First-principles data

r2SCANh predicts that Cu2 Rb1 S3 (space group C2/m) (remark: the crystal is unstable) has an energy given off on taking up O2 of 10.85 eV per molecule.